VZr2CN2 (space group I4mm) | MACE-MPA-0 (machine-learned potential) | lowest optical phonon at the zone centre (negative if imaginary): 68.31 cm⁻¹